{"formula": "palladium silicide Pd3Si", "sg": "Pm-3m", "xc": "r²SCAN", "elastic stiffness c44 [GPa]": 86.19, "VRH Poisson's ratio": 0.342, "polycrystalline longitudinal sound velocity [km/s]": 5.313, "polycrystalline transverse sound velocity [km/s]": 2.603, "elastic-constant Debye temperature TD [K]": 359.7}
{"formula": "C15b LaMgNi4(111) surface", "case": "top layer Ni, then La and, on the other side, top layer Mg, then 3 Ni", "xc": "r²SCAN", "surface energy γ̄ (mean of top and bottom surfaces) [J m⁻²]": 1.56, "mean tensile surface stress τ (in-plane average) [N/m]": 2.5}
{"formula": "intermetallic Sc2MgCu2", "sg": "P4/mbm", "xc": "r²SCAN", "average Sc Bader charge [e]": 1.46, "average Mg Bader charge [e]": 1.22, "average Cu Bader charge [e]": -2.07}
{"formula": "B2CSe", "sg": "I-42d", "case": "at p = 5 GPa", "xc": "r²SCAN", "lowest zone-center optical phonon frequency (negative if imaginary) [cm^-1]": 253.2}